Calculated properties

hexagonal LaZnSn (P6_3/mmc, #194), (10-10) facet, terminated by 0.5 La (out of 2 La), with Zn (out of ZnSn), Sn (out of ZnSn), 1.5 La (out of 2 La) and ZnSn beneath; r2SCAN; work function Φ 2.69 eV
orthorhombic YMoN2 (Pnma, #62); r2SCAN; theoretical density 7.36 g cm⁻³; energy relative to competing phases -57 meV/atom; energy of cohesion 6.14 eV/atom; density of states at the Fermi level 0.08 per eV per atom